We ran DFT-PBEsol on Cd4SnO5 (I4/mmm) and found that its volume of the conventional unit cell is 272.5 Å³ and its number of formula units Z is 2.
We ran r2SCAN+rVV10 on AgAcSrTe3 (P21/m) and found that its volume of the conventional unit cell is 425.3 Å³ and its number of formula units Z is 2.
We ran HSE12 on CV2 (P-3m1) and found that its volume of the conventional unit cell is 31.19 Å³ and its number of atoms in the cell is 3.
When ordered Sn0.5Ge0.5S2 (P2/m) is calculated with PBE+D3(BJ), the volume of the conventional unit cell (6 atoms) is 125.5 Å³ and the volume per atom is 20.92 Å³.
We ran r2SCAN+rVV10 on PrK2Br5 (Pnma) and found that its volume of the conventional unit cell is 1009 Å³ and its number of atoms in the cell is 32.
We ran SCAN+rVV10 on GaCuHf (P-6m2) and found that its volume of the conventional unit cell is 93.49 Å³, its number of formula units Z is 2 and its volume per atom is 15.58 Å³.
When Nb2Ti5N7 (C2/m) is calculated with DFT-PBE, the volume of the conventional unit cell is 278.4 Å³ and the number of formula units Z is 2.
When BePb2S3 (Immm) is calculated with PET-OMat-S (machine-learned potential), the volume of the conventional unit cell is 263.7 Å³ and the number of atoms in the cell is 12.
We ran PET-OMAD-S (machine-learned potential) on SnCa2 (Pnma) and found that its volume of the conventional unit cell is 359.9 Å³ and its number of atoms in the cell is 12.
We ran PET-OMat-S (machine-learned potential) on PbS (F-43m) and found that its volume of the conventional unit cell (Z = 4) is 291.4 Å³.
When WTi2P2 (P4/mbm) is calculated with PET-MAD-S 1.6 (machine-learned potential), the volume of the conventional unit cell is 139.9 Å³ and the number of formula units Z is 2.
When SnHgAgCuSe2Te2 (C2) is calculated with PET-OMat-S (machine-learned potential), the volume of the conventional unit cell (16 atoms) is 480.9 Å³ and the volume per atom is 30.06 Å³.
When TcNbPbKO6 (P4mm) is calculated with r2SCAN+rVV10, the volume of the conventional unit cell is 252.8 Å³, the number of formula units Z is 2 and the volume per atom is 12.64 Å³.
We ran r2SCAN+rVV10 on HgNaKSe2 (P2/c) and found that its volume of the conventional unit cell is 308.2 Å³ and its number of atoms in the cell is 10.
When AgAuTa6 (Pm-3) is calculated with SevenNet-l3i5 (machine-learned potential), the volume of the conventional unit cell is 145.2 Å³, the number of atoms in the cell is 8 and the volume per atom is 18.15 Å³.
We ran DFT (r2SCAN) on BeLi22Cl24 (P-42m) and found that its volume of the conventional unit cell is 965.4 Å³ and its number of formula units Z is 1.